According to r2SCAN+rVV10, fcc Al(110)/orthorhombic YFeO3(001) has a shortest distance across of 1.76 Å and an interface dipole of 0.130 eV.
At the r2SCAN+rVV10 level, fcc Cu(111)/cubic ZnS(110), fit 3 shows a shortest distance across of 2.26 Å and an interface dipole of 0.189 eV.
According to r2SCAN+rVV10, fcc Pt(110)/orthorhombic Ag2SO4(111), fit 4 has a shortest distance across of 2.16 Å and an interface dipole of 0.122 eV.
At the r2SCAN+rVV10 level, tetragonal NbP(001)/cubic ZrC(100), fit 2 shows a shortest distance across of 2.25 Å.
According to r2SCAN+rVV10, orthorhombic YGe(001)/orthorhombic InGaN2(010) [wurtzite (10-10)] has a shortest distance across of 2.23 Å and an interface dipole of -0.690 eV.
According to r2SCAN+rVV10, tetragonal TaAs(103)/cubic CaS(100), fit 2 has a shortest distance across of 2.64 Å and an interface dipole of 1.27 eV.
According to r2SCAN+rVV10, cubic BaSe(100)/orthorhombic BaAu2P4(001) has a shortest distance across of 2.40 Å.
According to r2SCAN+rVV10, orthorhombic Cu2GeTe3(101)/trigonal HfSe2(0001) has a shortest distance across of 2.57 Å and an interface dipole of -0.36 eV.